Simulation summary

Crystal  Symmetry  System  Theory  Remark  Result
BaSiF6  R-3m  substitutional Cr impurity at the Si site (Cr(Si))  r²SCAN with HSE06 band edges  -  transition level below conduction band (+2/+1) 9.95 eV; transition level above valence band (+1/0) 1.75 eV; transition level below conduction band (+1/0) 8.41 eV; transition level above valence band (0/-1) 3.94 eV; transition level below conduction band (0/-1) 6.23 eV
Zn3BeO4  Pmn2_1  substitutional Al impurity at the Be site (Al(Be))  r²SCAN with HSE06 band edges  further charges may be stable  transition level below conduction band (+1/0) 0.06 eV
Na2Sb4O7  C2/c  substitutional vanadium impurity at the Sb site, crystallographic site 8f, atomic coordinates (0.21, 0.43, 0.28)  DD-RSH-CAM  -  transition level below conduction band (+2/+1) 3.88 eV; transition level above valence band (+1/0) 2.07 eV; transition level below conduction band (+1/0) 3.13 eV; transition level above valence band (0/-1) 3.77 eV; transition level below conduction band (0/-1) 1.43 eV